Calculated properties

Q: What does r2SCAN+rVV10 give for gold(I) chloride (I41/amd)?
A: The C11 is 29.8 GPa, the C12 is 15.5 GPa, the C13 is 20.9 GPa, the C33 is 52.8 GPa, the C44 is 2.2 GPa and the C66 is 2.3 GPa.

Q: What does r2SCAN+rVV10 give for C24H16Cd2N18 (P-1)?
A: The C11 is 23.6 GPa, the C12 is 9.6 GPa, the C13 is 9.1 GPa, the C22 is 20.7 GPa, the C23 is 7.3 GPa and the C33 is 32.1 GPa.